Calculated properties

orthorhombic CsSCN in Pnma, no. 62
functional: HSE06
remark: from a calculation that gave no moduli
elastic constant C11: 17.7 GPa
elastic constant C12: 4.2 GPa
elastic constant C13: 11.0 GPa
elastic constant C33: 20.9 GPa
elastic constant C44: 0.4 GPa
elastic constant C66: 1.8 GPa

amorphous Nb–Ti–Zr–O (18.7 at.% Nb, 6.9 at.% Ti, 4.5 at.% Zr and 69.8 at.% O)
functional: r²SCAN+rVV10
remark: a learned potential made the glass
harmonic heat capacity (100 K): 0.204 J/(g K)
harmonic heat capacity (150 K): 0.315 J/(g K)
harmonic heat capacity (200 K): 0.400 J/(g K)
harmonic heat capacity (250 K): 0.464 J/(g K)
harmonic heat capacity (300 K): 0.512 J/(g K)
harmonic heat capacity (400 K): 0.574 J/(g K)

NbWIr2 in Pmmm
functional: r²SCAN
states at the Fermi level: 0.64 per eV per atom

tetragonal Al7GaRu5 in I4mm, no. 107
functional: r²SCAN
root-mean-square Fermi velocity: 6.26 10⁵ m/s
plasma frequency along a: 4.37 eV
plasma frequency along b: 4.37 eV
plasma frequency along c: 2.02 eV

orthorhombic CuPdRhSc in Pmmm, no. 47
functional: r²SCAN
mean Bader basin volume (Sc): 9.6 Å³
mean Bader basin volume (Rh): 18.3 Å³
mean Bader basin volume (Pd): 17.8 Å³
mean Bader basin volume (Cu): 12.8 Å³

SrScPt2Cu in I-4m2
functional: r²SCAN
states at the Fermi level per eV per atom of its element (Sr 4d): 0.43
states at the Fermi level per eV per atom of its element (Sc 3d): 0.73
states at the Fermi level per eV per atom of its element (Pt 5d): 0.14
states at the Fermi level per eV per atom of its element (Cu 3d): 0.15

monoclinic C8H14Cu2N6O5 in C2/c, no. 15
functional: r²SCAN+rVV10
nearest neighbours (O–H): 0.97 Å
nearest neighbours (N–H): 1.02 Å
nearest neighbours (C–H): 1.09 Å
nearest neighbours (C–N): 1.19 Å
nearest neighbours (C–O): 1.19 Å
nearest neighbours (Cu–N): 1.89 Å

monoclinic ordered BiSeI0.25Br0.75 in Cm, no. 8
functional: HSE06+D3(BJ)
bulk modulus: 25 GPa

tetragonal K2MgSiSe4 in I-42m, no. 121
functional: PBEsol
computed band gap: 1.14 eV

CaMg2(CO3)3 in Cc
functional: r²SCAN
bulk modulus: 79 GPa

wurtzite BeSe, As at the Se position (As_{Se})
functional: r²SCAN with HSE06 band edges
remark: further charges may be stable
transition level above valence band (0/-1): 1.04 eV
transition level below conduction band (0/-1): 3.09 eV

amorphous W3Ir2
functional: r²SCAN
remark: a learned potential made the glass; this method failed its lab check
total thermal conductivity (600 K): 10.4 W/(m K)

Mn5Co4Ru in P4/mmm
functional: r²SCAN
wavelength (dip in reflectance): 650 nm
reflectance (dip in reflectance): 46 %

diamond cubic Si, C at a substitutional site next to Sn at a substitutional site (C_{Si}–Sn_{Si})
functional: HSE06
binding energy (positive if they attract) (Fermi level at the valence band's top): 0.32 eV
binding energy (positive if they attract) (Fermi level at mid-gap): 0.32 eV
binding energy (positive if they attract) (Fermi level at the conduction band's bottom): 0.32 eV
binding energy (positive if they attract) (between neutral defects): 0.32 eV

Fe4TeSe3 in Amm2
functional: r²SCAN+rVV10
elastic constant (C44): 12.9 GPa
elastic constant (C55): 13.0 GPa
elastic constant (C66): 37.5 GPa

orthorhombic SrEuO4B in Pnma, no. 62
functional: r²SCAN
energy above hull: 0.0 meV/atom
cohesive energy: 6.17 eV/atom
density: 5.24 g/cm³